Computed values

Task: estimate the r²SCAN+D3(BJ) result for Ti2Nb2SeS (Imma).
Answer: unit cell volume 420.4 Å³ and number of atoms in the cell 24

Task: estimate the r²SCAN result for PbCdF6 (P-31c).
Answer: unit cell volume (16 atoms) 248.0 Å³

Q: What does HSE06 give for Ce4Mn4SiGe3 (I4mm)?
A: The unit cell volume is 452.3 Å³ and the number of formula units Z is 2.

Task: estimate the PBEsol result for HgIn2Se4 (I-4).
Answer: unit cell volume 395.6 Å³ and number of formula units Z 2